[r2SCAN, static, by perturbation theory] tetragonal Rb₂NbO₃F in I4mm: zero-frequency NLO coefficient d for co-polarized fields, maximized over direction = 4.81 pm/V, static powder SHG coefficient = 4.06 pm/V